Calculated properties

## cubic MnFeRhSi (F-43m)
r2SCAN meta-GGA results
incompressibility: 184 GPa

## triclinic LiPuH2Cl8 (P-1)
r²SCAN+rVV10 results
E_hull: 36 meV per atom
cohesion energy: 3.15 eV atom⁻¹
ρ: 3.21 g/cm^3
ΔE_f with SOC: -1.467 eV atom⁻¹